Simulation summary

O6Sn2Zr (P-31m) / vdW-DF3-opt1 / softest optical mode frequency at q = 0 (negative if unstable): 96.37 cm^-1
Cl6HNiRb2 (C2/m) / r²SCAN+U+rVV10 / V/N: 23.5 Å³ per atom
Al5In2P3Sb4 (R3m) / LDA / c33: 123.3 GPa / c44: 28.02 GPa / isotropic Poisson ratio (VRH): 0.281 / Vickers hardness (empirical model): 4.770 GPa
CdKLiTe2 (I-4m2) / HSE06 / me*: 0.18 m_0
AlGa2InSb4 (I-4) / r2SCAN / me*: 0.04 m_0
HfMg4Y5 (P4/mmm) / r2SCAN / worst-axis ρ0λ: 34.2 ×10⁻¹⁶ Ω m² / degree of spin polarization of the current: -18 %
HfZnSi (Pnma) / r2SCAN / reflectance trough wavelength: 410 nm / reflectivity at the dip: 47 %
PbLaO2Cl (P21/m) / r2SCAN / Vzz at the Pb nucleus: -22.9 ×10²¹ V/m² / EFG asymmetry parameter η at the Pb site: 0.64 / Vzz at the La nucleus: 7.15 ×10²¹ V/m² / EFG asymmetry parameter η at the La site: 0.39 / magnitude of the La quadrupole coupling constant: 35.6 MHz / highest La NQR frequency: 7.51 MHz
Hg2InZr (P4/mmm) / r2SCAN / electron occupation of the 5p subshell per indium atom: 2.6 / band center ε_5p − EF of occupied In states: -3.26 eV
P16Pt16WY15 (Fmm2) / r2SCAN / V/N: 18.7 Å³ per atom
TlBa2SbO6 (Fm-3m) / r2SCAN / dE_g/dP: 84.6 meV/GPa / calculated change in band gap per unit volumetric strain: -11.3 eV / calculated volume deformation potential of the minimum direct band gap: -11.3 eV / B: 133 GPa
Ba2Rh3IrSn4 (P-4m2) / r2SCAN / heat of formation: -0.60 eV/atom
Sr4FePtO8 (Cmmm) / r²SCAN+U (remark: without LO-TO splitting) / highest phonon wavenumber at q = 0 (without LO–TO splitting): 637 cm^-1
C14H12BNO8 (P-1) / r²SCAN+rVV10 / magnitude of the N quadrupole coupling constant: 1.17 MHz / highest N NQR frequency: 1.10 MHz
Mn2O6Te (P42/mnm), gap: HSE06, wavelength: 365, thickness: 500 / an independent-particle absorption spectrum (r²SCAN, shifted to HSE06's gap) / calculated absorption onset offset E_onset − Eg: 0.01 eV / double refraction for 365 nm light: 0.906
Ag2SiTe3 (Cc) / r²SCAN+rVV10 and r²SCAN / elastic modulus c44: 14.0 GPa / elastic modulus c55: 7.7 GPa / elastic modulus c66: 13.8 GPa / elastic modulus c15: 11.5 GPa / elastic modulus c25: -2.5 GPa / elastic modulus c35: 0.5 GPa